| Compound | Space group | Functional | Result |
|---|---|---|---|
| Ga$_2$AlBAs$_4$ | Cm | PBEsol | cell volume (Z = 2) 324.1 Å³; volume per atom 20.26 Å³ |
| Ba$_2$NiTaO$_6$ | Fm$\bar{3}$m | r2SCAN+U | cell volume 524.4 Å³; number of atoms in the cell 40 |
| Si3Ge2Sn | P3m1 | PBE | unit cell volume 143.8 Å³; number of atoms in the cell 6 |
| Zr$_3$Te$_2$S$_4$ | P3m1 | r2SCAN+rVV10 | unit-cell volume 229.5 Å³; number of atoms in the cell 9 |
| kesterite-type CZTSe | - | HSE06 | conventional cell volume (16 atoms) 375.7 Å³ |
| wurtzite cadmium selenide | P6$_3$mc | LDA | cell volume V (Z = 2) 107.7 Å³ |
| Ca4As2HI | R-3m | PBEsol | volume of the conventional unit cell (hexagonal axes, 24 atoms) 612.3 Å³; volume per atom 25.51 Å³ |
| Ag$_3$SbO$_4$ | P4$_1$22 | HSE06 | unit cell volume 452.2 Å³; number of formula units Z 4; volume per atom 14.13 Å³ |
| Ir$_7$Zn | Fm$\bar{3}$m | r²SCAN | unit-cell volume (32 atoms) 451.8 Å³ |
| Sc$_6$Al$_2$O | Fm$\bar{3}$m | PBEsol | volume of the conventional unit cell 670.7 Å³; number of formula units Z 4 |
| RbCd$_3$As$_3$ | Pm$\bar{3}$n | r2SCAN+rVV10 | unit cell volume (14 atoms) 412.7 Å³; volume per atom 29.48 Å³ |
| cubic cesium lead bromide | Pm$\bar{3}$m | r²SCAN | conventional cell volume 210.0 Å³; number of formula units Z 1 |
| Cd$_5$HgSe$_6$ | Cm | Stillinger-Weber (force field) | volume of the unit cell 666.2 Å³; number of formula units Z 2 |
| MgCd$_3$Zn$_2$O$_6$ | Cm | MACE-MPA-0 (machine-learned potential) | conventional cell volume (24 atoms) 347.3 Å³ |
| P3N3Br8 | Cm | r2SCAN+D4 | conventional cell volume 812.3 Å³; number of formula units Z 2 |
| C2H3P | Cmc21 | rVV10 | unit-cell volume 304.9 Å³; number of formula units Z 4 |
| Ti2Ta | P6/mmm | PET-MAD-S 1.6 (machine-learned potential) | unit cell volume (3 atoms) 52.09 Å³ |
| Nb4Cr4CN3 | Amm2 | PBEsol | cell volume V (Z = 2) 263.6 Å³ |
| NbW$_2$MoC$_4$ | Cmm2 | LDA | unit-cell volume 166.1 Å³; number of formula units Z 2 |
| CsTl(BH$_4$)$_2$ | R$\bar{3}$m | r²SCAN | unit cell volume (hexagonal axes, Z = 3) 525.2 Å³ |
| MnCo$_2$Fe$_3$ | P$\bar{3}$m1 | LDA | cell volume 63.02 Å³; number of formula units Z 1; volume per atom 10.50 Å³ |
| PbCdSn$_2$Se$_4$ | C2/m | PET-MAD-S 1.6 (machine-learned potential) | cell volume V (Z = 2) 430.5 Å³ |
| Zn$_2$Cd$_4$SeTe$_5$ | Pmm2 | PET-MAD-S 1.6 (machine-learned potential) | unit cell volume (Z = 1) 381.7 Å³; volume per atom 31.81 Å³ |
| 1T-niobium disulfide | - | LDA | volume of the unit cell (Z = 1) 52.94 Å³ |